First-principles data

[HSE06] Li3FeSi2O7 [P63]: calculated smallest direct gap = 4.23 eV
[r2SCAN] CdZnTe2(110) contacted by Cr: interfacial energy per unit area (γ_int) = 1.93 J/m2
[r2SCAN] RbTlCO3 [C2/m]: energy offset between the first and second valence bands = 0.14 eV
[r2SCAN] LaNiP [P63/mmc]: ρ (I ∥ a) at 300 K = 50 micro-ohm cm, ρ (I ∥ c) at 300 K = 240 micro-ohm cm
[r2SCAN] Sc8Fe2Zn [Imm2]: ⟨q_Bader⟩(Sc) = 1.16 e, ⟨q_Bader⟩(Fe) = -3.30 e, ⟨q_Bader⟩(Zn) = -2.72 e
[r2SCAN] body-centered cubic niobium: directionally averaged linear thermal expansion coefficient α_L at 100 K = 5.8 10⁻⁶/K, directionally averaged linear thermal expansion coefficient α_L at 200 K = 7.6 10⁻⁶/K, directionally averaged linear thermal expansion coefficient α_L at 300 K = 8.1 10⁻⁶/K, directionally averaged linear thermal expansion coefficient α_L at 400 K = 8.3 10⁻⁶/K, directionally averaged linear thermal expansion coefficient α_L at 500 K = 8.4 10⁻⁶/K, directionally averaged linear thermal expansion coefficient α_L at 700 K = 8.6 10⁻⁶/K [measured: linear thermal expansion coefficient 7 10⁻⁶/K (293 to 373 K)]
[HSE06 + spin-orbit coupling] MgHg2S3 [Cmc21], hole carriers: S (600 K, doping 1e+18 cm⁻³) = 680 uV/K, S (600 K, doping 1e+19 cm⁻³) = 482 uV/K, S (600 K, doping 1e+20 cm⁻³) = 288 uV/K, S (600 K, doping 1e+21 cm⁻³) = 123 uV/K
[r2SCAN] Ru2B3 on AlAs(110): interfacial energy per unit area (γ_int) = 1.29 J/m2
[r2SCAN] Tm6UO12 [R-3] (remark: without LO-TO splitting): top zone-centre optical mode = 741 1/cm
[MACE-MPA-0 (machine-learned potential)] Ag2CuIn [P4/mmm]: lowest optical phonon frequency at Γ (imaginary shown as negative) = 76.70 1/cm
[r2SCAN+rVV10 with HSE06 band edges] cubic ZnSe(110)/orthorhombic Sr2Nb2O7(010) heterostructure: barrier height for holes going from ZnSe to Sr2Nb2O7 = 2.95 eV, barrier height for electrons going from Sr2Nb2O7 to ZnSe = 1.24 eV
[r2SCAN+rVV10 with HSE06 band edges] R-3m Bi2Te3(0001) on Pmc21 AlGaN2(100) [wurtzite (11-20)]: barrier height for holes going from Bi2Te3 to AlGaN2 = 0.828 eV, barrier height for electrons going from AlGaN2 to Bi2Te3 = -3.30 eV